Calculated properties

ilmenite-type calcium stannate by DFT (r2SCAN) → mean Li half-cell voltage on discharge to 1.5 V 1.78 V, capacity for lithium uptake on discharge to 1.5 V 86 mAh/g, volume change on Li uptake down to 1.5 V 6 %, proportion of total capacity available from complete Sn reduction 100 %